First-principles data

1. AgInCl4 in I-4, at 1.5 GPa: GGA-PBEsol frequency of the lowest Γ-point optical mode (negative values denote imaginary frequencies) 33.09 cm-1, mean clamped-ion dielectric constant 3.549, zero-frequency electronic refractive index (directional average) 1.884
2. tetragonal Ag8Mo in I4/mmm, tetragonal: SevenNet-l3i5 (machine-learned potential) frequency of the lowest Γ-point optical mode (negative values denote imaginary frequencies) 81.77 cm-1
3. trigonal WTa3Ti2C3 in P3m1, trigonal: PET-OMAD-S (machine-learned potential) frequency of the lowest Γ-point optical mode (negative values denote imaginary frequencies) 45.26 cm-1
4. rhombohedral GaAlN2 in R3m, rhombohedral: PET-MAD-S 1.6 (machine-learned potential) frequency of the lowest Γ-point optical mode (negative values denote imaginary frequencies) 118.2 cm-1
5. trigonal Mg2SrH6 in P-31m, trigonal, under biaxial strain of -2.25% in the (11-20) plane: vdW-DF-C09 frequency of the lowest Γ-point optical mode (negative values denote imaginary frequencies) -52.16 cm-1
6. K2SrTa2O7 in I4/mmm, at 9 GPa: r²SCAN frequency of the lowest Γ-point optical mode (negative values denote imaginary frequencies) 71.25 cm-1, mean clamped-ion dielectric constant 3.909, zero-frequency electronic refractive index (directional average) 1.977, refractive index difference n_e − n_o -0.090
7. α-KrF2, at p = 2 GPa: SevenNet-l3i5+D3(BJ) (machine-learned potential) frequency of the lowest Γ-point optical mode (negative values denote imaginary frequencies) 129.6 cm-1
8. trigonal PtSeTe in P-3m1, trigonal, under uniaxial strain of -2.25% in the [1-100] direction, other dimensions fixed: rVV10 frequency of the lowest Γ-point optical mode (negative values denote imaginary frequencies) 34.91 cm-1